First-principles data

## CsCl-type TiRh
PET-MAD-S 1.6 (machine-learned potential) results
volume of the unit cell: 29.61 Å³
number of formula units Z: 1